Simulation summary

r2SCAN and r2SCAN+rVV10 predicts that Ruddlesden-Popper Ba4Zr3S10 [I4/mmm] has a static dielectric constant ε0 of 62.2.
PBEsol+U gives rhombohedral La2NiMnO6 [R-3] a static dielectric constant ε0 of 26.6.
r2SCAN meta-GGA gives monoclinic Bi2O2(SO4) [C2/c] a static dielectric constant ε0 of 39.7.
r2SCAN and r2SCAN+rVV10 gives orthorhombic BaCu2SnSe4 [Ama2] a static dielectric constant ε0 of 12.3.
r2SCAN meta-GGA predicts that Y4MgS7 [Cm] has a static dielectric constant ε0 of 27.3.
DFT (PBEsol) gives cubic Ba2LuPO6 [Fm-3m] a static dielectric constant ε0 of 19.9.
r2SCAN meta-GGA predicts that Cs2AgRhCl6 [P-3m1] (+2% biaxial strain in the (10-10) plane) has a static dielectric constant ε0 of 6.3.
r2SCAN+U and HSE06 gives tetragonal MnGaMoO6 [P42nm] a static dielectric constant ε0 of 27.1.
Experimentally, MoTe2 (2H, P63/mmc) has a static permittivity of 22.3 (in the basal plane, infrared reflectivity). r2SCAN and r2SCAN+rVV10 gives MoTe2 [P-6m2] a static dielectric constant ε0 of 14.0.
r2SCAN meta-GGA gives rhombohedral K2SnGeBr6 [R3] (cell parameters taken from Ag2SnGeBr6) (remark: doubtful: this method may have relaxed the cell to another structure than the given one) a static dielectric constant ε0 of 27.5.
r2SCAN meta-GGA gives tetragonal NaGaO2 [I-42d] a static dielectric constant ε0 of 7.1.
r2SCAN meta-GGA predicts that chalcopyrite AgInS2 has a static dielectric constant ε0 of 9.7.
r2SCAN and HSE06 predicts that triclinic CaAgF6 [P-1] has a static dielectric constant ε0 of 9.2.
r2SCAN and HSE06 gives monoclinic Gd2Si2O7 [C2/m] a static dielectric constant ε0 of 9.1.
r2SCAN+U and HSE06 predicts that orthorhombic CaVSi4O11 [Pna21] has a static dielectric constant ε0 of 4.6.
HSEsol predicts that tetragonal Ga2SiTe [I-42d] has a static dielectric constant ε0 of 13.8.
r2SCAN+rVV10 gives ScInTe3 [Cmc21] a static dielectric constant ε0 of 15.0.
r2SCAN+U and HSE06 gives monoclinic Ge2VO6 [C2/c] a static dielectric constant ε0 of 14.9.
PBEsol+U predicts that monoclinic Ba3ZnIrO6 [C2/c] has a static dielectric constant ε0 of 18.1.
r2SCAN meta-GGA predicts that triclinic Sc4Ti3O12 [P1] has a static dielectric constant ε0 of 30.1.
r2SCAN+U and HSE06 gives BaMo2O2(P2O7)2 [P21/c] a static dielectric constant ε0 of 8.5.
r2SCAN meta-GGA predicts that monoclinic CsAlSe2 [C2/c] has a static dielectric constant ε0 of 7.2.
r2SCAN and HSE06 predicts that cubic AlCr5Se8 [F-43m] has a static dielectric constant ε0 of 14.1.
When K2Mo2O7 (P-1) is measured, the static permittivity is 9.8 (ceramic, microwave, cold sintered, 94.1% dense). DFT-LDA predicts that triclinic K2Mo2O7 [P-1] has a static dielectric constant ε0 of 11.5.
r2SCAN meta-GGA gives monoclinic CsKSn2O3 [C2] a static dielectric constant ε0 of 9.3.
HSEsol gives monoclinic Mg2HgSe3 [Cc] a static dielectric constant ε0 of 9.3.
r2SCAN meta-GGA gives BiMg2VO6 [Cmcm] (remark: has imaginary modes) a static dielectric constant ε0 of 12.9.
r2SCAN meta-GGA gives Ba6Mg11F34 [P-1] a static dielectric constant ε0 of 8.6.
r2SCAN meta-GGA predicts that 2H-YCuO2 has a static dielectric constant ε0 of 10.3.
r2SCAN meta-GGA predicts that orthorhombic Rb3KI4 [Cmmm] has a static dielectric constant ε0 of 4.9.
DFT (PBEsol) gives monoclinic Na2CaSnSTe3 [Cm] (+3% (100) biaxial strain, out-of-plane dimension fixed) (remark: doubtful) a static dielectric constant ε0 of 7.8.
r2SCAN meta-GGA predicts that tialite (Al2TiO5) has a static dielectric constant ε0 of 14.3.